Computed values

HSE06 + spin-orbit coupling gives holes in monoclinic Sb₂AsS₂ in C2/m a highest power factor normalised by the relaxation time at 300 K of 2.3 ×10¹⁰ W/(m K² s), a highest power factor normalised by the relaxation time at 600 K of 6.6 ×10¹⁰ W/(m K² s) and a highest power factor normalised by the relaxation time at 900 K of 13 ×10¹⁰ W/(m K² s). r²SCAN+rVV10 with HSE06 band edges gives a Te-on-Cd antisite defect in cubic ordered CdTe₀.₇₅Se₀.₂₅ in P4̄3m (in the growth regime where the defect forms most readily) a formation energy E_f of the defect with charge +2 for a Fermi level at the top of the valence band of 0.86 eV, a formation energy E_f of the defect with charge +1 for a Fermi level at the top of the valence band of 1.09 eV, a formation energy E_f of the defect with charge 0 for a Fermi level at the top of the valence band of 1.48 eV, a formation energy E_f of the defect with charge -1 for a Fermi level at the top of the valence band of 3.01 eV and a formation energy E_f of the defect with charge -2 for a Fermi level at the top of the valence band of 4.44 eV. r²SCAN+rVV10 predicts that monoclinic rubidium lead magnesium bromide (Rb₂PbMgBr₆) in P2₁/c has an enthalpy of formation of -1.63 eV/atom. r²SCAN+rVV10 predicts that Zn2(O2)F4 in Cm has a net magnetic moment μ of 0.00 μB/atom. r²SCAN+rVV10 predicts that a P4̄m2 HgCdTe₂ (112) [zincblende (110)]/I4̄2d AgInTe₂ (110) stack, coincidence cell 3 has a W_sep of 0.68 J/m^2, a smallest atom-to-atom distance between the two slabs of 2.76 Å and an interfacial dipole shift of -0.12 eV. HSE06 gives H at an interstitial site in tetragonal calcium selenogallate in I422 a transition level (−/+) above E_v of 1.84 eV and a transition level (−/+) below E_c of 0.79 eV. r2SCAN predicts that SrCuAuGe2 in I-4m2 has an optical reflectivity R at 450 nm of 45 %, an optical reflectivity R at 550 nm of 44 %, an optical reflectivity R at 633 nm of 33 % and an optical reflectivity R at 650 nm of 33 %. PBEsol predicts that trigonal Mg-La-Cu-Zn compound MgLaCu₂Zn₂ in P3̄m1 (at the lattice parameters of MgLaAu₂Zn₂) has a near-Fermi-level density of states (DOS, window half-width ≈ 0.2 eV) of 0.679 states/eV per atom. r2SCAN predicts that a (100) slab of monoclinic magnesium niobium fluoride (MgNbF₆) in C2/m (terminated by half a layer of F over 2 F and MgNb, from the bulk band edges) has a surface ionization potential (IP) of 5.30 eV. r²SCAN+rVV10 gives monoclinic europium tin iodide (EuSn₅I₁₂) in C2/m a d_NN(Sn–I) of 3.18 Å and a d_NN(Eu–I) of 3.22 Å. HSE06 gives MnFe6Al5 in Cmmm (remark: doubtful: it includes the strain energy of another functional's geometry) an enthalpy of formation of 0.13 eV/atom. r²SCAN+U predicts that triclinic Ba₂MgMo₄O₁₀(SeO₃)₄ in P1 has an enthalpy of formation of -1.84 eV/atom. r2SCAN gives Ba2Nb5O9 in P4/mmm a pressure coefficient dω/dp of the highest optical phonon of 7.2 cm-1/GPa, a mode Grüneisen parameter γ(ω_max) of 2.21, a smallest Gruneisen parameter of phonon modes at 50 cm-1 and above of -0.85 and a B of 192 GPa. r2SCAN gives Ni2AlSi in Fm-3m a minimum optical phonon frequency ω_min at the Γ point (imaginary modes negative) of 160.1 cm⁻¹. PBEsol predicts that hexagonal titanium zirconium tungsten nitride (TiZrWN₃) in P6̄ (at the lattice parameters of TiNbWN₃) has a calculated energy band gap of 0.00 eV. r2SCAN predicts that a (101) slab of monoclinic Fe-Co compound Fe₃Co₇ in C2/m has an electron work function of 4.85 eV. r²SCAN shifted to the HSE06 gap gives tetragonal Ca₃Ga₂Sn₂SiO₁₂ in I4₁/acd a long-wavelength refractive index of 1.81, an optical dielectric constant of 3.26, a real part of the complex refractive index at 589 nm of 1.83, a birefringence in the long-wavelength limit of 0.001, a double refraction for 589 nm light of 0.001 and an Abbe's number of 48. r²SCAN + spin-orbit coupling gives electrons in hexagonal barium platinum zirconium oxide (Ba₃Pt₂ZrO₉) in P6₃/mmc (remark: The electrons are so heavy that they may hop rather than move in bands, which the calculation assumes) a Seebeck coefficient at 900 K and a carrier concentration of 1e+18 cm⁻³ of -851 μV/K, a Seebeck coefficient at 900 K and a carrier concentration of 1e+19 cm⁻³ of -653 μV/K, a Seebeck coefficient at 900 K and a carrier concentration of 1e+20 cm⁻³ of -455 μV/K and a Seebeck coefficient at 900 K and a carrier concentration of 1e+21 cm⁻³ of -258 μV/K. r²SCAN+D3(BJ)-ATM predicts that Ba4Sn3GeO12 in P1 has an orientationally averaged electronic relative permittivity ε_r,∞ of 3.335 and a n_avg (long-wavelength limit, mean over directions) of 1.826. r2SCAN predicts that cubic V-Fe-Pd compound VFe₄Pd in F4̄3m has a mean Bader charge on vanadium atoms of 1.03 e, a mean Bader charge on iron atoms of -0.07 e and a mean Bader charge on palladium atoms of -0.74 e. LDA gives FeIr3 in I4/mmm (remark: doubtful: it includes the strain energy of another functional's geometry) an enthalpy of formation of -0.01 eV/atom. r2SCAN predicts that Pt2B in P63/mmc has an EFG tensor eigenvalue V_zz for B of -0.26 ×10²¹ V/m², a η_Q(B) of 0.00, a modulus of the boron nuclear quadrupole coupling e²Qq/h of 0.256 MHz and a max. NQR freq. (B) of 0.128 MHz. r2SCAN gives rhombohedral ScAl(BO₃)₂ in R3̄ a mean atomic volume of 8.9 A^3/atom. r2SCAN gives monoclinic zirconium palladium phosphide (Zr₂Pd₂P₃) in C2/m an enthalpy of formation of -1.07 eV/atom. r2SCAN gives cubic magnesium nickel rhodium antimonide (MgNiRhSb) in F4̄3m a per-atom electron population of the occupied Ni(3d) states of 9.1, a centroid of the occupied Ni 3d PDOS (E_F = 0) of -1.85 eV, a per-atom electron population of the occupied Rh(4d) states of 8.8, a centroid of the occupied Rh 4d PDOS (E_F = 0) of -2.76 eV, a per-atom electron population of the occupied Sb(5s) states of 1.6 and a centroid of the occupied Sb 5s PDOS (E_F = 0) of -11.05 eV. WC gives trigonal lead mercury zinc selenide (PbHgZn₂Se₄) in P3m1 (remark: doubtful: it includes the strain energy of another functional's geometry) an enthalpy of formation of -0.39 eV/atom. r²SCAN+rVV10 predicts that trigonal sodium lithium hafnium chloride (NaLiHfCl₆) in P3̄1c has an average Bader volume per Na atom of 9.3 Å³, an average Bader volume per Li atom of 3.6 Å³, an average Bader volume per Hf atom of 11.4 Å³ and an average Bader volume per Cl atom of 31.2 Å³. PBEsol+DMFT at 600 K with a fixed double counting, paramagnetic gives orthorhombic scandium cobalt germanide (ScCoGe₃) in Cmmm a DMFT gap in the paramagnetic phase of 0.0 eV, a DMFT quasiparticle mass enhancement m*/m_b of 1.20, a coefficient of the T-linear electronic heat capacity per formula unit in DMFT of 7.6 mJ/(mol K²), a max. local √⟨m_z²⟩ (DMFT) of 1.33 μ_B and a maximum persistent local magnetic moment along one axis in the paramagnetic state (DMFT) of 0.10 μ_B. r2SCAN predicts that VFePt2 in P4/mmm has a bulk modulus B of 213 GPa. r2SCAN predicts that hexagonal La-Ru-Pt-Sn compound La₃RuPt₂Sn₃ in P6̄2m has an interband part of Im ε(ω) at a photon energy of 3 eV of 15 and an interband part of Im ε(ω) at a photon energy of 5 eV of 8.6. r²SCAN with HSE06 band edges gives interstitial H in Ag2Ti4O9 in C2/m (in equilibrium with the phases into which the crystal would decompose) a defect formation energy at mid-gap of 0.86 eV. r²SCAN+rVV10 predicts that a sheet of trigonal FePb₂C₆N₆ in P3̄ (2-layer stack) has a CBM depth below vacuum of 0.77 eV.